Simulation summary

TM run on InZnScLa (space group P4₂/mmc) finished: conventional cell volume (Z = 2) = 195.5 Å³
SevenNet-0 (machine-learned potential) run on ordered InP₀.₇₅As₀.₂₅ (space group R3̄m) finished: unit cell volume (hexagonal axes, 24 atoms) = 521.1 Å³, volume per atom = 21.71 Å³
vdW-DF2 run on LiKSO₄ (space group F4̄3m) finished: unit cell volume = 461.1 Å³, number of formula units Z = 4
GFN1-xTB (tight binding) run on β-tin Si finished: cell volume V = 67.27 Å³, number of atoms in the cell = 4, volume per atom = 16.82 Å³
r2SCAN+U run on Fe₂SiO₄ (space group Pnma) finished: unit-cell volume (Z = 4) = 309.7 Å³
PBEsol run on Mg₃HgSTe₃ (space group P3m1) finished: cell volume V = 245.8 Å³, number of formula units Z = 1
r2SCAN run on VTl₃O₄ (space group Imm2) finished: volume of the unit cell (16 atoms) = 314.6 Å³
PW91 run on rock-salt HfC (space group Fm-3m) finished: unit cell volume = 100.7 Å³, number of atoms in the cell = 8
vdW-DF3-opt1 run on ordered Hg₀.₅Cd₀.₅C₂N₂S₂ (space group I4̄) finished: volume of the unit cell (28 atoms) = 524.5 Å³, volume per atom = 18.73 Å³
mBEEF run on PdZrSrBaO₆ (space group F4̄3m) finished: cell volume V (40 atoms) = 537.7 Å³
HSE06 run on monoclinic Ga₂Se₃ finished: unit-cell volume = 508.7 Å³, number of formula units Z = 4, volume per atom = 25.44 Å³
r2SCAN+D4 run on C₄H₄BBr (space group P2₁2₁2) finished: unit cell volume = 278.8 Å³, number of formula units Z = 2
r2SCAN+rVV10 run on KCu3O2 (space group P-3m1) finished: unit-cell volume = 104.0 Å³, number of atoms in the cell = 6
HSE12s run on In₂Al₂Cu₂Ag (space group Amm2) finished: volume of the conventional unit cell (Z = 4) = 496.3 Å³, volume per atom = 17.72 Å³
r2SCAN run on LaPTe (space group Pnma) finished: volume of the unit cell = 332.5 Å³, number of formula units Z = 4
r2SCAN run on NiCu₂O₃ (space group Pmmn) finished: unit cell volume (Z = 2) = 117.0 Å³
PET-OMAD-S (machine-learned potential) run on MgZn4Se4Te (space group C2) finished: volume of the conventional unit cell (20 atoms) = 484.2 Å³
LDA run on Pt3Rh (space group Pm-3m) finished: unit cell volume = 57.39 Å³, number of atoms in the cell = 4
SevenNet-l3i5 (machine-learned potential) run on Pb4TeS3 (space group Pm-3m) finished: cell volume = 233.8 Å³, number of formula units Z = 1, volume per atom = 29.23 Å³
r2SCAN+rVV10 run on La₂Ca₄CTe₅ (space group P3̄m1) finished: unit cell volume (Z = 1) = 359.3 Å³, volume per atom = 29.94 Å³
PBEsol run on ordered Ga₀.₅Al₀.₅P (space group Cm) finished: unit cell volume (24 atoms) = 486.9 Å³
rev-vdW-DF2 run on SnSb4Se7 (space group P-3m1) finished: unit cell volume (Z = 1) = 324.9 Å³
r2SCAN run on Mg₆TeSe₅ (space group C2/m) finished: cell volume = 514.7 Å³, number of atoms in the cell = 24
rVV10 run on C₂H₆Cd (space group P2₁/c) finished: volume of the conventional unit cell = 374.1 Å³, number of formula units Z = 4
r2SCAN run on A-site-ordered perovskite Cr₄Mn₃LaO₁₂ finished: unit cell volume = 403.2 Å³, number of formula units Z = 2, volume per atom = 10.08 Å³
PET-OMat-S (machine-learned potential) run on Sn₂SiO₄ (space group Fd3̄m) finished: unit-cell volume = 798.5 Å³, number of formula units Z = 8
PBEsol run on PdLaSi₂ (space group Cmcm) finished: volume of the conventional unit cell (Z = 4) = 306.2 Å³
r2SCAN run on InCd₂KSe₂S₂ (space group Fmm2) finished: cell volume V = 922.1 Å³, number of formula units Z = 4
HSE06 run on Pd₂SrSi₂ (space group P4/nmm) finished: volume of the unit cell = 184.6 Å³, number of atoms in the cell = 10
PBE+U run on Bi₃Mn₂Y₃O₁₄ (space group R3̄m) finished: conventional cell volume (hexagonal axes) = 912.1 Å³, number of atoms in the cell = 66
r2SCAN+rVV10 run on GeSe (space group R3̄m) finished: unit cell volume (hexagonal axes) = 284.8 Å³, number of atoms in the cell = 12, volume per atom = 23.73 Å³
r2SCAN run on Ca8Rh2Cu (space group Cm) finished: cell volume V (22 atoms) = 659.6 Å³